DFT results

DFT (r2SCAN) gives the potassium strontium tantalum oxide KSrTaO4 (space group P4/nmm, tetragonal) an electronic dielectric constant of 3.74, a lowest zone-center optical phonon frequency of 49 cm⁻¹, a highest Γ-point phonon frequency including LO–TO splitting of 811 cm⁻¹, an ω_min of the polar optical modes of 96 cm⁻¹ and a static birefringence of 3.52.
DFT (r2SCAN) predicts that BaZnO2 (barium zincate) (space group P3_121, trigonal) has an electronic dielectric constant of 3.88, a lowest zone-center optical phonon frequency of 76 cm⁻¹, a highest Γ-point phonon frequency including LO–TO splitting of 629 cm⁻¹ and a mean polar phonon frequency of 179 cm⁻¹.
hybrid DFT (HSE06) predicts that CsAl(CO3)2 (space group R-3m) has an electronic dielectric constant of 2.46, a lowest zone-center optical phonon frequency of -138 cm⁻¹ and a highest Γ-point phonon frequency including LO–TO splitting of 1643 cm⁻¹.
DFT (r2SCAN) gives scheelite-type sodium pertechnetate an electronic dielectric constant of 3.05, a lowest optical phonon frequency of 100 cm⁻¹, a highest Γ-point phonon frequency including LO–TO splitting of 966 cm⁻¹ and an in-phase vibration frequency of Na and its periodic replicas of 142 cm⁻¹.
DFT (r2SCAN) gives the potassium tin arsenide K2SnAs2 (space group Ibam, orthorhombic) an electronic dielectric constant of 6.07.
DFT (LDA) predicts that Li3BN2 (lithium boron nitride) (space group C2/m, monoclinic) has an electronic dielectric constant of 3.98, a lowest zone-center optical phonon frequency of 74 cm⁻¹, a highest Γ-point phonon frequency including LO–TO splitting of 1841 cm⁻¹ and a total width of the hyperbolic bands of 547 cm⁻¹.
DFT (r2SCAN) predicts that zinc-blende cadmium selenide has an electronic dielectric constant of 6.56, a lowest zone-center optical phonon frequency of 163 cm⁻¹ and a highest vibrational frequency of 202 cm⁻¹. Measurements on CdSe (P63mc) find an electronic permittivity of 5.8 (optical dielectric constant).
DFT (r2SCAN) gives Ca3AsN (space group Imma, orthorhombic) an electronic dielectric constant of 7.49.
DFT (r2SCAN) predicts that Ta9O21(PO4) (space group I-4, tetragonal) has an electronic dielectric constant of 4.46, a lowest optical phonon frequency of 15 cm⁻¹, a highest Γ-point phonon frequency including LO–TO splitting of 1119 cm⁻¹, a maximum principal refractive index n_max of 2.12 and a max. principal BEC of Ta of 9.86 e.
DFT (r2SCAN) gives SnSO4 (stannous sulfate) (space group P2_1/m, monoclinic) an electronic dielectric constant of 3.34.
DFT (r2SCAN) gives the potassium barium bromide K2BaBr4 (space group I-42d, tetragonal) an electronic dielectric constant of 2.99.
DFT (r2SCAN) gives BaBr2Cl4 (space group I422, tetragonal) an electronic dielectric constant of 4.09, a lowest zone-center optical phonon frequency of 13 cm⁻¹ and a highest Γ-point phonon frequency including LO–TO splitting of 300 cm⁻¹.
DFT (r2SCAN) predicts that the indium titanium tantalum oxide InTiTaO6 (space group P2_1/c, monoclinic) has an electronic dielectric constant of 5.03, a lowest zone-center optical phonon frequency of 72 cm⁻¹, a highest Γ-point phonon frequency including LO–TO splitting of 850 cm⁻¹ and a mean polar phonon frequency of 231 cm⁻¹.
DFT (r2SCAN) gives NaCdPO4 (sodium cadmium phosphate) (space group Pnma, orthorhombic) an electronic dielectric constant of 2.78.
hybrid DFT (HSE06) gives Cs2ZrO3 (cesium zirconate) (space group Cmcm, orthorhombic) an electronic dielectric constant of 3.17, a lowest zone-center optical phonon frequency of 37 cm⁻¹ and a highest Γ-point phonon frequency including LO–TO splitting of 736 cm⁻¹.
DFT (r2SCAN) gives IrAsSe (space group P2_13, cubic) an electronic dielectric constant of 15.11.